{"formula": "zinc-blende MgSe", "sg": "F-43m", "xc": "r2SCAN+rVV10", "STH binding energy [eV]": 0.11, "depth of the in-gap state of the self-trapped hole [eV]": 0.68}